{"formula": "ZnZr₂N", "sg": "Cmcm", "xc": "Meep, on r2SCAN", "wire-grid polarization extinction ratio (PER) at 365 nm [dB]": 23.9, "wire-grid pass-axis transmission (365 nm) [%]": 65}